Computed values

r²SCAN run on tetragonal MgSn2Y2 [#127] finished: ε2 at 3 eV excluding the intraband (Drude) term = 16, ε2 at 5 eV excluding the intraband (Drude) term = 6.9
MACE-MPA-0 (machine-learned potential) run on tetragonal BaO9Ta7 [#123] finished: elastic stiffness constant C44 = 85.51 GPa, ν (Hill average) = 0.311, speed of sound (longitudinal, polycrystalline) = 5.223 km/s, polycrystalline transverse sound velocity = 2.735 km/s, elastic Debye temperature θD = 385.2 K
GFN1-xTB (tight binding) run on Mo3ReS5Se3 [Cm], neutral S vacancy (site 5 of 5), 24-atom cell (remark: doubtful: it relaxed to a cell whose proportions differ from the given one's by over 8%) finished: near-Fermi-level density of states (DOS, window half-width ≈ 0.4 eV) = 0.406 states/eV per atom
r2SCAN+rVV10 run on Tl2NbBr4Cl2 [C2/m] finished: energy separation to the next valence band of the same spin = 1.62 eV
r²SCAN run on rhombohedral B4GaP5 [#160], neutral H interstitial (H_i), 30-atom host supercell, chemical potentials taken from the elemental phases finished: E_form = 1.93 eV
r²SCAN run on LaNiGeSi2 [I4mm] finished: small-sphere absorption in water over the 400–700 nm range = 12 μm²/μm³, small-sphere absorption in water over the 700–1350 nm range = 4.2 μm²/μm³
HSE06+SOC run on InAsSe3 [C2/m], electrons finished: thermoelectric power (TEP) at 600 K with doping of 1e+18 per cubic centimetre = -513 μV K⁻¹, thermoelectric power (TEP) at 600 K with doping of 1e+19 per cubic centimetre = -317 μV K⁻¹, thermoelectric power (TEP) at 600 K with doping of 1e+20 per cubic centimetre = -141 μV K⁻¹
r²SCAN run on ZnSn2 [Fm-3m] finished: cell volume per atom = 24.9 Å^3/atom
GGA-PBEsol run on SrRhGa3 [I4mm] finished: elastic stiffness constant C33 = 123.7 GPa, elastic stiffness constant C44 = 34.16 GPa, ν (Hill average) = 0.325, speed of sound (longitudinal, polycrystalline) = 4.110 km/s, polycrystalline transverse sound velocity = 2.094 km/s, elastic Debye temperature θD = 258.3 K
DD-RSH-CAM run on β-N4Si3, N vacancy (V_N), 2c position, (x, y, z) = (1/3, 2/3, 0.25) (remark: further charges may be stable) finished: trap level Et − Ev (2-/3-) = 6.15 eV, trap depth Ec − Et (2-/3-) = 0.77 eV
r²SCAN run on monoclinic B2Co4TaW [#11] finished: cell volume per atom = 10.5 Å^3/atom
r2SCAN+rVV10 with HSE06 band edges run on Si(111) with a Se(10-10) overlayer finished: VBO (Se − Si) = -0.131 eV, CBO (Se − Si) = 0.328 eV
r2SCAN+SOC run on monoclinic ClInS4Sb2 [#12] finished: intrinsic electron or hole concentration at 900 K = 4.7e+15 cm^-3
r²SCAN run on AlNbO3 [Pca21], (120) surface finished: work function Φ = 4.57 eV
SevenNet-0 (machine-learned potential) run on BaCeAuTe3 [Cmcm] finished: ΔEf = -1.29 eV atom⁻¹
r2SCAN+rVV10 run on monoclinic C10H18N2O7 [#7] finished: average C Bader charge = 0.73 e, average H Bader charge = 0.21 e, average O Bader charge = -1.26 e, average N Bader charge = -1.08 e
mTASK run on spinel Ga2O4Zn, using the r²SCAN-relaxed structure finished: calculated band-gap energy = 4.28 eV
r²SCAN run on monoclinic NpO6Sr2V [#14] finished: modulus of rigidity (G) = 65.1 GPa, Young's modulus = 171 GPa, Poisson ratio (ν) = 0.31, crystallographic density Dx = 6.86 g/cc, incompressibility K = 150 GPa, universal elastic anisotropy (AU) = 0.05
r²SCAN run on NaBeCrSe3 [Cmcm] finished: Be–Se nearest-neighbor distance = 2.20 angstrom, Cr–Se nearest-neighbor distance = 2.55 angstrom, Na–Se nearest-neighbor distance = 3.05 angstrom
r²SCAN run on tetragonal BaC2 finished: magnetic moment per atom = 0.00 μ_B/atom
HSEsol run on TiWCo5Pt [Pmm2] finished: cell volume per atom = 11.4 Å^3/atom
r2SCAN+rVV10 with HSE06 band edges run on Ge(100) with a ZnTe(100) overlayer finished: VBO (ZnTe − Ge) = -1.12 eV, CBO (ZnTe − Ge) = 0.245 eV [measured: the interface of Ge with ZnTe: valence band offset 0.95 eV (in size, amorphous Ge on cleaved ZnTe, photoemission), conduction band offset 0.64 eV (in size, amorphous Ge on cleaved ZnTe, photoemission)]
EAM (force field) run on monoclinic Co3CuPt2 [#12] finished: cell volume per atom = 12.2 Å^3/atom
r2SCAN+U run on orthorhombic FeO4W [#65] finished: absolute value of the spin moment μS at the Fe site (SOC included) = 4.00 Bohr magnetons, absolute value of the spin moment μS at the W site (SOC included) = 0.45 Bohr magnetons